First-principles data

Within r²SCAN, Co4ScZr3 in Im-3m is found to have a magnetic moment per atom of 0.40 μB per atom. A film, in (001) orientation, of FeO4Sr2 (approximately 12 Å thick, indexed in the ordered unit cell, with Cd on the outermost Sr sites) was studied in GGA-PBE, where its work function equals 4.50 eV. A gallium substitutional on silicon (Ga_Si) in MnP-type PdSi (6.25% Ga doping) was studied in GGA-PBE, where its length of lattice vector a equals 5.651 angstrom, its lattice parameter b equals 3.439 angstrom, its lattice constant c equals 6.217 angstrom, its average bond length at the dopant site (8 nearest neighbors) equals 2.649 angstrom and its ΔV/V (per-atom volumes) equals 0.389 %. β-CdH2O2 (+2% equibiaxial strain in (0001)) was studied in PET-OMAD-S+D3(BJ) (machine-learned potential), where its total energy per atom referenced to zero strain equals 3.275 meV/atom and its mean in-plane stress (negative in compression) equals 2.732 GPa. AgNi2Sn in Fm-3m was studied in MACE-MPA-0 (machine-learned potential), where its shear modulus (VRH average) equals 31.29 GPa, its Young's modulus (Voigt–Reuss–Hill average) equals 86.98 GPa, its elastic modulus C11 equals 142.2 GPa, its elastic modulus C12 equals 126.2 GPa, its elastic modulus C44 equals 70.41 GPa and its VRH Poisson's ratio equals 0.390. Ba2PdO3 in Immm was studied in GGA-PBEsol, where its lowest zone-center optical phonon frequency (negative if imaginary) equals -82.93 cm⁻¹. Within r2SCAN+rVV10, AcMgBiAs in I4/mmm is found to have an average volume per atom of 28.2 Å³/atom. Within LDA, an isolated sheet of Bi2MnTe4 in R-3m (2-layer slab) is found to have an energy of cleavage of 0.33 J m-2. Within r²SCAN, B5BeTa3 in R32 is found to have a density of 11.99 g/cc, a cohesive energy (E_coh) of 7.24 eV atom⁻¹ and a DOS at E_F of 0.20 per eV per atom. Measurements on Sb2Te3 (R-3m) find a formation enthalpy of -56.5 kJ/mol (rhombohedral, 298 K). Within r2SCAN+rVV10, rhombohedral Sb2Te3 in R-3m is found to have a ΔE_f of -0.13 eV atom⁻¹. Within r²SCAN, CeRuSi3 in I4mm (remark: the magnetic order is undecided) is found to have a highest magnetic moment on any atom of 0.69 Bohr magnetons, a net magnetization of 0.09 T, an absolute value of the spin polarization at E_F of 57 % and a ferromagnetic stabilization energy relative to the lowest competing magnetic order of 1 meV per magnetic atom. Within GGA-PBEsol, defect chalcopyrite Ga2HgS4 in I-4 is found to have an elastic modulus C13 of 34.25 GPa, an elastic modulus C33 of 60.79 GPa, an elastic modulus C44 of 33.22 GPa, a VRH Poisson's ratio of 0.266, a v_L (polycrystal) of 3.785 km s⁻¹ and a polycrystalline shear wave velocity of 2.139 km s⁻¹. Within SCAN, GaHSnSr in P3m1 (keeping the SrGaGeH lattice) is found to have a computed band gap of 0.16 eV. Within a fit to the RPA's screening (on r2SCAN's bands), Cl2InTl in Fm-3m is found to have an inverse screening radius of 1.21 Å⁻¹. Within r²SCAN, Br2Pb in Fm-3m is found to have a m*_DOS,e of 1.56 m0, an electron effective mass in the lightest direction of 0.41 m0, an electron effective mass in the heaviest direction of 0.41 m0, an energy of the next band above the CBM at the same k-point, relative to the CBM of 1.55 eV, a density of states effective mass of holes m_dh of 5.29 m0 and a hole effective mass in the lightest direction of 1.14 m0. Within r²SCAN, Ir5Zn6 in R-3m is found to have a density of 14.71 g/cc, a cohesive energy (E_coh) of 4.24 eV atom⁻¹ and a DOS at E_F of 0.41 per eV per atom. CuScO2:Mg ([Mg] = 10^20.1 cm⁻³, growth temperature 1100 °C, anion share 0.8, Cu share 1) was studied in HSE06 defect energies in mass-action equilibrium, where its dopant chemical potential relative to saturation equals -0.0525 eV. Within r²SCAN, zinc-blende AlP in F-43m (+2.4% biaxial strain in the (001) plane) is found to have a total energy per atom referenced to zero strain of 9.646 meV/atom and a mean in-plane stress (negative in compression) of 3.122 GPa. Li2MoZn7 in Cmmm was studied in a learned potential, quasi-harmonic to first order, on a structure that the potential relaxed and DFT didn't, where its orientationally averaged coefficient of linear thermal expansion α at 300 K from a machine-learned interatomic potential equals 19.4 10⁻⁶/K, its average Grüneisen parameter at 300 K from a machine-learning potential equals 1.63, its MLIP-predicted isochoric thermal pressure coefficient at 300 K equals 4.34 MPa/K, its α_a(300 K) from a machine-learned interatomic potential equals 33.1 10⁻⁶/K, its linear thermal expansion coefficient along the b axis at 300 K from a machine-learned potential equals 8.5 10⁻⁶/K and its coefficient of linear thermal expansion parallel to c at 300 K (machine learning force field) equals 16.6 10⁻⁶/K. O4PbTi in P-42_1m was studied in r²SCAN, where its density equals 7.28 g/cc, its formation energy with respect to competing phases equals 54 meV/atom and its cohesive energy (E_coh) equals 5.24 eV atom⁻¹. Within PBE+D3, AlGaN2 in P3m1 (+2% equibiaxial strain in (11-20)) is found to have a computed band gap of 2.42 eV. Within r2SCAN+D4, P4S10 in R-3 is found to have a magnetic moment per atom of 0.00 μB per atom. Within PBE+D3(BJ), BaSrSi4 in I-4m2 (remark: doubtful: it includes the strain energy of another functional's geometry) is found to have a ΔE_f of -0.39 eV atom⁻¹. RbGeF3 in P21/m was studied in r²SCAN, where its static dielectric constant ε_0 equals 5.2. LiNi2AlO4 in Cmmm was studied in r2SCAN+U, where its density equals 5.14 g/cc and its formation energy with respect to competing phases equals 7 meV/atom. F3Y in Cmcm was studied in r²SCAN, where its magnetic moment per atom equals 0.00 μB per atom. Within DD-r2SCANH with spin-orbit coupling, Br4SeW in Cc is found to have a difference between the lowest direct and fundamental band gaps (E_dir − E_g) in DD-r2SCANH of 0.06 eV. Within GGA-PBEsol, O3PbTi in P4mm is found to have a lowest zone-center optical phonon frequency (negative if imaginary) of 91.67 cm⁻¹. In experiments on SSn (Pnma), the cohesive energy is 682 kJ/mol (heats of formation). In experiments on SSn (herzenbergite, Pnma), the density is 5.22 g/cm³. SSn in Cmmm was studied in GGA-PBE, where its density equals 5.45 g/cc, its cohesive energy (E_coh) equals 3.26 eV atom⁻¹ and its DOS at E_F equals 0.35 per eV per atom. Within r2SCAN+rVV10, BeLi4N2 in R-3m is found to have a magnetic moment per atom of 0.00 μB per atom. Within isotropic Eliashberg theory in PBEsol, CaZn in Cmcm is found to have a superconducting critical temperature T_c from the isotropic Eliashberg equations of 0.2 K. Within r²SCAN, InO4Rb2Sc in Pmma is found to have a magnetic moment per atom of 0.00 μB per atom.